Crystal, Symmetry, System, Functional, Remark, Result
PuNi₅H₆, "P3m1, No. 156", -, r2SCAN, -, mass density 9.23 g cm⁻³; formation energy with respect to competing phases 90 meV atom⁻¹; cohesive energy per atom 3.55 eV per atom; density of states at the Fermi level 0.45 per eV per atom
VWN₂Se₂, "P4/mmm, No. 123", -, PBE, "doubtful: the average over energy may be far from the value at the Fermi level itself, and can even change the other way", N(E) within ~0.2 eV of EF 0.625 states/eV per atom; DOS spin polarization near EF 22.03 %
TlSnBrF₂, "Ima2, No. 46", -, "an optimally tuned hybrid (PBE-based, with a spin-orbit correction)", -, "calculated Eg,dir − Eg,fund (OT hybrid functional) 0.24 eV"
GaAlBAs₃, "P3m1, No. 156", (11-20) in-plane biaxial strain of +1%, PBEsol, -, lowest zone-center optical phonon frequency (negative if imaginary) 59.46 cm^-1; orientation-averaged phonon thermal conductivity at 300 K 22.77 W/m·K; basal-plane (⊥ c) lattice thermal conductivity at T = 300 K 25.52 W/m·K; κL along the c axis at 300 K 17.27 W/m·K; Tr(κL)/3 at 300 K with zero isotopic mass variance 23.11 W/m·K